Computed values

Calculations on wurtz-stannite Cu₂CdSiS₄ with ensemble Monte Carlo (on r2SCAN's valleys corrected by HSE06) yield a mean velocity of electrons over their first 50 nm at 100 kV/cm of 2.30 10⁷ cm/s and a drift velocity of electrons at 100 kV/cm of 1.24 10⁷ cm/s.